Calculated properties

* LiOsF₆ in #148: DFT-r2SCAN K/G 0.96, longitudinal sound velocity vL 2.92 km s⁻¹, speed of sound (transverse waves) 1.93 km s⁻¹, average sound speed v_avg 2.11 km s⁻¹, characteristic Debye temperature Θ 270 K, minimum lattice thermal conductivity κ_min 0.70 W m-1 K-1
* ScPdGa2 in Cmcm: DFT-r2SCAN (remark: metallic, and in good metals electrons carry most of the heat) K/G 2.15, longitudinal sound velocity vL 5.16 km s⁻¹, speed of sound (transverse waves) 2.77 km s⁻¹, average sound speed v_avg 3.09 km s⁻¹, characteristic Debye temperature Θ 359 K, minimum lattice thermal conductivity κ_min 0.91 W m-1 K-1
* La2S6O21 in P-1: DFT-r2SCAN K/G 1.94, longitudinal sound velocity vL 4.45 km s⁻¹, speed of sound (transverse waves) 2.46 km s⁻¹, average sound speed v_avg 2.74 km s⁻¹, characteristic Debye temperature Θ 337 K, minimum lattice thermal conductivity κ_min 0.89 W m-1 K-1
* Mn2Al13 in P-1: DFT-r2SCAN (remark: metallic, and in good metals electrons carry most of the heat) K/G 1.98, longitudinal sound velocity vL 6.64 km s⁻¹, speed of sound (transverse waves) 3.65 km s⁻¹, average sound speed v_avg 4.07 km s⁻¹, characteristic Debye temperature Θ 485 K, minimum lattice thermal conductivity κ_min 1.2 W m-1 K-1
* MgCdSe2 in Cm: r²SCAN+rVV10 K/G 3.42, longitudinal sound velocity vL 4.01 km s⁻¹, speed of sound (transverse waves) 1.84 km s⁻¹, average sound speed v_avg 2.07 km s⁻¹, characteristic Debye temperature Θ 205 K, minimum lattice thermal conductivity κ_min 0.47 W m-1 K-1
* LaMg₅Ir₂ in #71: DFT-r2SCAN (remark: metallic, and in good metals electrons carry most of the heat) K/G 2.08, longitudinal sound velocity vL 4.21 km s⁻¹, speed of sound (transverse waves) 2.28 km s⁻¹, average sound speed v_avg 2.55 km s⁻¹, characteristic Debye temperature Θ 274 K, minimum lattice thermal conductivity κ_min 0.64 W m-1 K-1
* Sc₂Co₅InB₂ in #127: DFT-r2SCAN (remark: metallic, and in good metals electrons carry most of the heat) K/G 1.62, longitudinal sound velocity vL 6.50 km s⁻¹, speed of sound (transverse waves) 3.78 km s⁻¹, average sound speed v_avg 4.20 km s⁻¹, characteristic Debye temperature Θ 549 K, minimum lattice thermal conductivity κ_min 1.5 W m-1 K-1
* MnFe₆Ge₆ in #191: DFT-r2SCAN (remark: metallic, and in good metals electrons carry most of the heat) K/G 1.73, longitudinal sound velocity vL 5.35 km s⁻¹, speed of sound (transverse waves) 3.06 km s⁻¹, average sound speed v_avg 3.40 km s⁻¹, characteristic Debye temperature Θ 424 K, minimum lattice thermal conductivity κ_min 1.1 W m-1 K-1
* Y₃Sn₅Bi₂ in #65: r²SCAN+rVV10 (remark: metallic, and in good metals electrons carry most of the heat) K/G 2.27, longitudinal sound velocity vL 3.56 km s⁻¹, speed of sound (transverse waves) 1.88 km s⁻¹, average sound speed v_avg 2.10 km s⁻¹, characteristic Debye temperature Θ 209 K, minimum lattice thermal conductivity κ_min 0.45 W m-1 K-1
* C₁₁H₁₀N₂O₄ in #2: r²SCAN+rVV10 K/G 2.11, longitudinal sound velocity vL 3.89 km s⁻¹, speed of sound (transverse waves) 2.10 km s⁻¹, average sound speed v_avg 2.34 km s⁻¹, characteristic Debye temperature Θ 329 K, minimum lattice thermal conductivity κ_min 1.0 W m-1 K-1
* Pt₃CuB in #12: DFT-r2SCAN (remark: metallic, and in good metals electrons carry most of the heat) K/G 3.43, longitudinal sound velocity vL 4.22 km s⁻¹, speed of sound (transverse waves) 1.93 km s⁻¹, average sound speed v_avg 2.18 km s⁻¹, characteristic Debye temperature Θ 270 K, minimum lattice thermal conductivity κ_min 0.78 W m-1 K-1
* Sr₂N₂F in #15: DFT-r2SCAN K/G 1.98, longitudinal sound velocity vL 4.78 km s⁻¹, speed of sound (transverse waves) 2.63 km s⁻¹, average sound speed v_avg 2.93 km s⁻¹, characteristic Debye temperature Θ 333 K, minimum lattice thermal conductivity κ_min 0.81 W m-1 K-1